Formula; Space group; Method; Result
Sn3GaIn4Zr8; I4/mmm; r2SCAN; "unit-cell volume 693.4 Å³; number of atoms in the cell 32; volume per atom 21.67 Å³"
ThO4Te; P21/c; r²SCAN+D4; unit-cell volume (Z = 4) 367.2 Å³
Rh8AgAu; P2/m; PET-OMat-S (machine-learned potential); unit-cell volume (10 atoms) 147.6 Å³
Cs3IBr; P21/m; r²SCAN+rVV10; unit-cell volume (Z = 2) 629.5 Å³
Pt4Ni3Ta; I4/mmm; r2SCAN; "unit-cell volume (Z = 2) 221.4 Å³; volume per atom 13.84 Å³"
wurtzite lithium bromide; -; r2SCAN; "unit-cell volume 100.1 Å³; number of atoms in the cell 4; volume per atom 25.03 Å³"
CoGe2; C2/m; PBEsol; unit-cell volume (Z = 4) 168.9 Å³
InPr2Te; Cmcm; r²SCAN+rVV10; "unit-cell volume 511.5 Å³; number of formula units Z 4"
TlK4I5; I4/m; r²SCAN+rVV10; "unit-cell volume 856.4 Å³; number of atoms in the cell 20"
CeGe7O16; P1; r2SCAN; "unit-cell volume 757.9 Å³; number of atoms in the cell 48"
scandium aluminate; Cc; BLYP; "unit-cell volume 302.4 Å³; number of atoms in the cell 20"
AgNaF2; R-3m; r2SCAN; "unit-cell volume (hexagonal axes) 179.5 Å³; number of formula units Z 3"